Computed values

1. Ba2OTe (R-3m): r2SCAN+rVV10 volume of the conventional unit cell (hexagonal axes, 12 atoms) 364.4 Å³
2. Nb$_{3}$Mo$_{2}$Pd (P4/mmm): r2SCAN unit cell volume (6 atoms) 100.3 Å³
3. CdBr$_{2}$ (Pa$\bar{3}$): r2SCAN+rVV10 volume of the unit cell 320.0 Å³, number of atoms in the cell 12, volume per atom 26.67 Å³
4. RbCu$_{2}$Cl$_{3}$ (Cmcm): r2SCAN+rVV10 unit cell volume (24 atoms) 564.7 Å³
5. Cd$_{2}$PCl$_{2}$ (P2$_{1}$/c): r2SCAN volume of the conventional unit cell (20 atoms) 486.6 Å³
6. Ga$_{6}$P$_{5}$As (C222): PET-OMat-S (machine-learned potential) volume of the unit cell 511.8 Å³, number of formula units Z 2
7. GeF$_{4}$ (I$\bar{4}$3m): rVV10 (remark: doubtful: two programs disagree under rVV10) unit cell volume 156.5 Å³, number of atoms in the cell 10
8. W2Cr3Si (Amm2): MS1 conventional cell volume 155.2 Å³, number of formula units Z 2
9. Al$_{3}$InN$_{4}$ (C2/m): PBE volume of the conventional unit cell 154.5 Å³, number of formula units Z 2
10. Mn$_{2}$Sc$_{2}$S$_{5}$ (P2/m): r2SCAN volume of the unit cell (Z = 8) 1454 Å³
11. TiFe2Ni3O8 (C2/m): CHGNet 0.3.0 (machine-learned potential) cell volume (Z = 2) 307.1 Å³, volume per atom 10.97 Å³
12. V$_{2}$O$_{5}$ (Fdd2): r2SCAN cell volume (Z = 8) 1117 Å³
13. TlAgUSe$_{3}$ (Cmcm): r2SCAN+rVV10 unit cell volume (Z = 4) 642.0 Å³, volume per atom 26.75 Å³
14. Ag$_{3}$BiTe$_{4}$ (I4/mmm): r2SCAN+SOC unit cell volume 438.2 Å³, number of atoms in the cell 16, volume per atom 27.39 Å³
15. YSc2In3Te6 (C2/m): r2SCAN+SOC unit-cell volume 765.4 Å³, number of atoms in the cell 24
16. In2Pb (Fm-3m): r2SCAN volume of the unit cell 393.5 Å³, number of atoms in the cell 12